Simulation summary

Q: What does r²SCAN give for InCuSiS4 (space group No. 82)?
A: The stiffness coefficient c16 is -1.5 GPa.

Task: estimate the r²SCAN result for GaZn11Mg (space group No. 12).
Answer: stiffness coefficient c11 93.5 GPa, stiffness coefficient c12 65.2 GPa, stiffness coefficient c13 67.7 GPa, stiffness coefficient c22 124 GPa, stiffness coefficient c23 63.5 GPa and stiffness coefficient c33 120 GPa

Task: estimate the r²SCAN result for AgCuSc (space group No. 129).
Answer: stiffness coefficient c11 130 GPa, stiffness coefficient c12 93.6 GPa, stiffness coefficient c13 81.7 GPa, stiffness coefficient c33 165 GPa, stiffness coefficient c44 39.4 GPa and stiffness coefficient c66 86.2 GPa

Q: What does r²SCAN give for Sr2AlGe (space group Amm2)?
A: The stiffness coefficient c44 is 26.0 GPa, the stiffness coefficient c55 is 27.6 GPa and the stiffness coefficient c66 is 37.0 GPa.

Q: What does r²SCAN give for SrIr2As2 (space group I4/mmm)?
A: The stiffness coefficient c11 is 230 GPa, the stiffness coefficient c12 is 94.7 GPa, the stiffness coefficient c13 is 90.7 GPa, the stiffness coefficient c33 is 185 GPa, the stiffness coefficient c44 is 50.1 GPa and the stiffness coefficient c66 is 36.4 GPa.

Task: estimate the r²SCAN result for Ni7Si3 (space group No. 12).
Answer: stiffness coefficient c44 101 GPa, stiffness coefficient c55 46.5 GPa, stiffness coefficient c66 100 GPa, stiffness coefficient c15 11.9 GPa, stiffness coefficient c25 22.0 GPa and stiffness coefficient c35 -15.9 GPa

Q: What does r²SCAN+U give for WMnSr2O6 (space group No. 14)?
A: The stiffness coefficient c46 is 0.8 GPa.

Task: estimate the r²SCAN result for ordered Zr0.5Ti0.5Zn (space group No. 123).
Answer: stiffness coefficient c11 153 GPa, stiffness coefficient c12 102 GPa, stiffness coefficient c13 99.3 GPa, stiffness coefficient c33 164 GPa, stiffness coefficient c44 92.5 GPa and stiffness coefficient c66 91.0 GPa

Q: What does r²SCAN+rVV10 give for C6H8AuCl5N4 (space group C2/c)?
A: The stiffness coefficient c44 is 7.9 GPa, the stiffness coefficient c55 is 7.4 GPa, the stiffness coefficient c66 is 4.0 GPa, the stiffness coefficient c15 is 0.4 GPa, the stiffness coefficient c25 is 7.4 GPa and the stiffness coefficient c35 is 11.0 GPa.

Q: What does r²SCAN give for AlRh2Ca2 (space group No. 71)?
A: The stiffness coefficient c44 is 21.0 GPa, the stiffness coefficient c55 is 35.9 GPa and the stiffness coefficient c66 is 47.3 GPa.

Task: estimate the r²SCAN result for BiTeO4 (space group Cc).
Answer: stiffness coefficient c46 -0.2 GPa

Task: estimate the r²SCAN+U result for MnNa2P2O7 (space group No. 2).
Answer: stiffness coefficient c11 110 GPa, stiffness coefficient c12 16.0 GPa, stiffness coefficient c13 34.3 GPa, stiffness coefficient c22 78.6 GPa, stiffness coefficient c23 31.4 GPa and stiffness coefficient c33 117 GPa